First-principles data

At the r2SCAN level, HfNiPTa (P21/m) shows a permittivity at 633 nm (ε1) of 5.0 and a permittivity at 633 nm (ε2) of 18.
At the r2SCAN level, La2PdSn (Amm2) shows a unscreened plasma energy of free electrons of 2.11 eV, a least unscreened plasma energy over polarisations of 1.27 eV, a lowest plasmon of 11.92 eV, a plasmonic quality −ε1/ε2 at 633 nm of 0.01, a sunlight absorbed by an opaque piece of 48 % and a daylight through a 10 nm film of 33 %.
According to r2SCAN, Co2Ni3Pd (R-3m) has an electrons per atom (filled shells, Co 3d) of 7.7, a band centre from the Fermi level (filled shells, Co 3d) of -2.99 eV, an electrons per atom (filled shells, Ni 3d) of 8.8, a band centre from the Fermi level (filled shells, Ni 3d) of -2.26 eV, an electrons per atom (filled shells, Pd 4d) of 9.3 and a band centre from the Fermi level (filled shells, Pd 4d) of -3.91 eV.
At the r²SCAN+U level, the random-alloy phase of Fe0.5Zn0.5Ta2O6 (P42/mnm) shows a mean nearest neighbour distances (Fe–O) of 2.14 Å and a mean nearest neighbour distances (Zn–O) of 2.12 Å.
At the r2SCAN level, B2Ir5Mg2Zn (P4/mbm) shows a unscreened plasma energy of free electrons of 5.39 eV, a least unscreened plasma energy over polarisations of 4.09 eV, a plasmonic quality −ε1/ε2 at 633 nm of 0.10, a sunlight absorbed by an opaque piece of 42 %, a daylight through a 10 nm film of 37 % and a mean interband ε2 from 800 to 2500 nm of 23.
At the r2SCAN level, CeO7P2 (P212121) shows a formation energy of -2.79 eV/atom.
At the r2SCAN level, alluaudite-type In2Na3O12P3 shows a formation energy of -2.36 eV/atom.
According to r2SCAN, B3Cr2 (Cmcm) has a largest atomic moment of 1.62 μB, a magnetisation of 0.00 T and a size of the spin polarisation at Fermi level of 0.00 %.
According to r2SCAN, a (12-1) slab of Nb3O24Y11 (P1) (O-terminated, with O, O and 5 O beneath and, on the other side, terminated by 5 O, with 4 O beneath) has a mean surface energy of 0.97 J/m², a filled surface states above valence top of 0.44 eV and a mean tensile surface stress averaged over directions of 2.4 N/m.
According to r²SCAN+rVV10, from the optical spectrum, YHfNi (Cmcm) (wavelength: 633, thickness: 10) has a plasma energy of the free electrons of 3.03 eV.
At the r²SCAN+rVV10 with HSE06 band edges level, Pd(111) bonded to BiOCl(001) (matlockite type) shows an electron barrier of 0.24 eV.
At the HSE06 level, Pd7In3 (C2/m) shows a density of states within about 0.4 eV of the Fermi level of 0.231 states/eV per atom.
At the HSE06 level, Cu2MgO4 (R3m) shows a calculated band gap of 0.89 eV.
According to r2SCAN, mullite-type Al2Bi2Ga2O9 has a shear modulus of 66.3 GPa, a Young's modulus of 166 GPa, a Poisson ratio of 0.25, a density of 6.64 g/cm³, a hydrostatic bulk modulus of 109 GPa and a universal anisotropy index of 0.31.
At the r²SCAN+rVV10 level, IrScSi (Pnma) shows a bulk modulus of 185 GPa.
According to RPBE, Hg3Ir3Pd2Te6 (Cmcm) (remark: on (001)) has a potential of zero charge in RPBE of -0.19 V and a double layer's capacitance in RPBE of 15.0 μF/cm².
At the PBEsol+U level, Eu2GeSe4 (P21) (remark: signs depend on the cell's orientation) shows a piezoelectric stress coefficient (e34) of -0.07 C/m² and a piezoelectric stress coefficient (e36) of -0.01 C/m².
According to r2SCAN, BaSrCdSb2 (Cm) has a formation energy of -1.05 eV/atom.
According to r2SCAN, AuCoSr4 (P4/mmm) has a lowest optical phonon at the zone centre (negative if imaginary) of 24.99 cm⁻¹.
According to r²SCAN+rVV10, SSn4Te3 (Pmn21) has an energy above hull of 48 meV/atom, a cohesive energy of 3.35 eV/atom, a density of 6.00 g/cm³ and a formation energy with spin-orbit coupling of -0.283 eV/atom.
At the r²SCAN+rVV10 with HSE06 band edges level, monoclinic TiS3(001) with a cubic In2O3(100) overlayer shows a valence offset (film less substrate) of -2.13 eV and a conduction offset (film less substrate) of -0.62 eV.
According to r2SCAN, MnRuZn2 (I4/mmm) has a formation energy of -0.18 eV/atom.
At the r²SCAN+rVV10 with HSE06 band edges level, R-3m CsICl2(11-20) on Fd-3m Si(100), fit 3 shows a valence offset (film less substrate) of -0.752 eV and a conduction offset (film less substrate) of 1.34 eV.
At the r2SCAN level, GeInS5Sr2 (Cmc21) (remark: metallic, and in good metals electrons carry most of the heat) shows a bulk over shear modulus of 1.93, a longitudinal sound speed of 4.46 km/s, a transverse sound speed of 2.47 km/s, a mean sound speed of 2.75 km/s, a Debye temperature of 285 K and a minimum lattice thermal conductivity of 0.63 W/(m K).